Calculations on CuHgLi3S8SiSnZn [P1] with r2SCAN yield a conventional cell volume (16 atoms) of 329.0 Å³.
With r2SCAN+SOC, we obtain for Rb2Hg2TeSe [C2/m] a conventional cell volume of 1044 Å³ and a number of formula units Z of 4.
Calculations on silver bismuth tungstate [C2/m] with HSE06 yield a conventional cell volume of 658.6 Å³ and a number of atoms in the cell of 48.
With r2SCAN, we obtain for hexagonal GaMnNi [P6_3/mmc] a conventional cell volume (6 atoms) of 77.82 Å³.
Calculations on beta-magnesium dihydride [Pa-3] with PET-MAD-S 1.6 (machine-learned potential) yield a conventional cell volume (Z = 4) of 109.6 Å³ and a volume per atom of 9.132 Å³.
Calculations on AuBaO2Rb [Cmmm] with r2SCAN yield a conventional cell volume (Z = 4) of 432.6 Å³.
With r2SCAN, we obtain for O6Pa2Pr [Immm] a conventional cell volume (Z = 2) of 248.6 Å³.
With PET-OMat-S (machine-learned potential), we obtain for Ag2CdSnSe2Te2 [C2] a conventional cell volume of 510.2 Å³, a number of formula units Z of 2 and a volume per atom of 31.89 Å³.
With r2SCAN, we obtain for CePd2Ga [Pnma] a conventional cell volume (Z = 4) of 309.4 Å³.
Calculations on B3CuLa2Na2O9 [Amm2] with r2SCAN yield a conventional cell volume (34 atoms) of 425.7 Å³.
With LDA, we obtain for shandite-type Ni3S2Sn2 [R-3m] a conventional cell volume (hexagonal axes, Z = 3) of 322.0 Å³.
With MACE-MPA-0 (machine-learned potential), we obtain for Au2K4PSb [Amm2] a conventional cell volume of 514.8 Å³ and a number of formula units Z of 2.
Calculations on Al4AsP3 [R-3m] with HSE06 yield a conventional cell volume (hexagonal axes, 24 atoms) of 395.3 Å³.
Calculations on Mo3Ta5 [P4/mmm] with vdW-DF2 yield a conventional cell volume of 144.6 Å³ and a number of atoms in the cell of 8.
Calculations on Cd3HgS4 [R3m] with PET-MAD-S 1.6 (machine-learned potential) yield a conventional cell volume (hexagonal axes, 24 atoms) of 613.6 Å³ and a volume per atom of 25.57 Å³.
Calculations on Cl6K2S [C2/m] with r2SCAN yield a conventional cell volume of 463.6 Å³ and a number of formula units Z of 2.
Calculations on Al2Ba8Mg2O30OsSr2Ta2W3 [Immm] with r2SCAN+U yield a conventional cell volume (100 atoms) of 1290 Å³.
With r2SCAN, we obtain for Na26Nb7O32Sc [P1] a conventional cell volume (Z = 1) of 803.2 Å³.
With LDA, we obtain for CdIrNiPb [F-43m] a conventional cell volume (16 atoms) of 256.7 Å³.
With PBEsol, we obtain for AgAs3O6 [P2/m] a conventional cell volume of 131.9 Å³ and a number of formula units Z of 1.
Calculations on ZnCd4SSe4 [Imm2] with SCAN+rVV10 yield a conventional cell volume (20 atoms) of 527.3 Å³ and a volume per atom of 26.37 Å³.
With PET-OMat-S+D3(BJ) (machine-learned potential), we obtain for lithium niobite [P6_3/mmc] a conventional cell volume of 76.07 Å³ and a number of atoms in the cell of 8.
Calculations on BiLi2O6Sb [C2] with HSE06 yield a conventional cell volume of 244.4 Å³, a number of formula units Z of 2 and a volume per atom of 12.22 Å³.
Calculations on stannite-type CZGeS with r2SCAN yield a conventional cell volume of 296.3 Å³ and a number of atoms in the cell of 16.
Calculations on L21 AlCu2Mn with TM yield a conventional cell volume (Z = 4) of 199.2 Å³.
Calculations on Pt2Si3 [P-3m1] with r2SCAN yield a conventional cell volume (Z = 1) of 79.96 Å³.
With rVV10, we obtain for BrCrTe [R3m] a conventional cell volume (hexagonal axes, 9 atoms) of 243.4 Å³.
Calculations on BaMnNiP2 [I-4m2] with LDA yield a conventional cell volume of 171.1 Å³ and a number of formula units Z of 2.
Calculations on LiRb2Se4Ta [Fddd] with r2SCAN+rVV10 yield a conventional cell volume (Z = 8) of 2023 Å³.
Calculations on Ga2AlP2As [Cm] with r2SCAN yield a conventional cell volume (12 atoms) of 253.4 Å³.
With PBEsol, we obtain for Ta4Ni5Ir3 [C2/m] a conventional cell volume of 328.0 Å³, a number of formula units Z of 2 and a volume per atom of 13.67 Å³.
With r2SCAN, we obtain for CsAsO3 [Cmc21] a conventional cell volume (Z = 4) of 436.6 Å³.